Calculated properties

Task: estimate the r²SCAN result for rhombohedral Mg3Zn2O5 [R-3m, #166].
Answer: volume of the conventional unit cell (hexagonal axes) 283.9 Å³ and number of formula units Z 3

Task: estimate the PET-OMAD-S (machine-learned potential) result for ScNbTe2 [P-3m1].
Answer: unit cell volume 89.12 Å³ and number of formula units Z 1

Task: estimate the PBEsol result for Mn3Au4 [I4/mmm] (remark: not the ground state).
Answer: volume of the conventional unit cell 219.4 Å³ and number of atoms in the cell 14

Q: What does MACE-MPA-0 (machine-learned potential) give for trigonal BGaAlP3 [P3m1, #156]?
A: The cell volume (6 atoms) is 106.5 Å³ and the volume per atom is 17.74 Å³.

Q: What does r²SCAN give for monoclinic Cu2GaAlTe2Se2 [C2, #5]?
A: The volume of the conventional unit cell is 391.9 Å³, the number of formula units Z is 2 and the volume per atom is 24.50 Å³.

Task: estimate the r2SCAN+rVV10 result for monoclinic Li2MnO2 [C2, #5].
Answer: volume of the unit cell 197.2 Å³ and number of atoms in the cell 20

Task: estimate the r²SCAN result for tetragonal MoNi5Al4 [P4/mmm, #123].
Answer: cell volume 119.3 Å³ and number of atoms in the cell 10

Task: estimate the rigid-ion Morse (force field) result for rock-salt BaO [Fm-3m, #225].
Answer: cell volume 166.5 Å³, number of formula units Z 4 and volume per atom 20.81 Å³

Task: estimate the r2SCAN+rVV10 result for tetragonal HgSiSb2 [I-42d, #122].
Answer: volume of the conventional unit cell 478.1 Å³ and number of atoms in the cell 16

Q: What does r²SCAN give for tetragonal Ca2MgZnN [P4/mmm, #123]?
A: The cell volume is 102.0 Å³ and the number of atoms in the cell is 5.

Task: estimate the r²SCAN result for monoclinic GdTiO3Cl [C2/m, #12].
Answer: cell volume 366.2 Å³ and number of atoms in the cell 24

Task: estimate the PBEsol result for tetragonal Fe7Ge [I4/mmm, #139].
Answer: unit cell volume 177.9 Å³ and number of formula units Z 2

Task: estimate the PBEsol result for double perovskite Ba2ZnWO6.
Answer: unit-cell volume (Z = 4) 529.3 Å³ and volume per atom 13.23 Å³

Task: estimate the r²SCAN result for rhombohedral SnHfO3 [R3m, #160].
Answer: unit cell volume (hexagonal axes, 15 atoms) 215.6 Å³ and volume per atom 14.38 Å³

Q: What does r²SCAN give for ScHfNb2C4 [R3m]?
A: The conventional cell volume (hexagonal axes, Z = 3) is 284.4 Å³ and the volume per atom is 11.85 Å³.

Task: estimate the r2SCAN+rVV10 result for tetragonal Ni3CdZn4 [I-42m, #121].
Answer: unit cell volume 223.2 Å³ and number of formula units Z 2

Q: What does r²SCAN give for cubic Mn3GeB [Pm-3m, #221]?
A: The unit cell volume is 68.95 Å³ and the number of atoms in the cell is 5.

Q: What does HSE06+D3 give for orthorhombic Sr2CaCl6 [Immm, #71]?
A: The unit cell volume (Z = 2) is 487.8 Å³.

Task: estimate the Hartree-Fock result for tetragonal AgZn2GaSe4 [I-42m, #121].
Answer: conventional cell volume (16 atoms) 422.1 Å³ and volume per atom 26.38 Å³

Task: estimate the CHGNet 0.3.0 (machine-learned potential) result for tetragonal CuAgGa2Se4 [I-4, #82].
Answer: unit cell volume 386.0 Å³, number of atoms in the cell 16 and volume per atom 24.13 Å³

Task: estimate the r2SCAN+rVV10 result for Rb2AgTaTe4 [Fddd].
Answer: unit cell volume (Z = 8) 2399 Å³

Q: What does PBE give for cubic Sr3Au3Sb4 [I-43d, #220]?
A: The cell volume is 1134 Å³ and the number of formula units Z is 4.

Task: estimate the r2SCAN+rVV10 result for triclinic PuBr2F4 [P-1, #2].
Answer: volume of the conventional unit cell 145.3 Å³, number of formula units Z 1 and volume per atom 20.76 Å³

Q: What does vdW-DF-cx give for W3ReS8 [P-6m2]?
A: The volume of the conventional unit cell is 210.0 Å³, the number of atoms in the cell is 12 and the volume per atom is 17.50 Å³.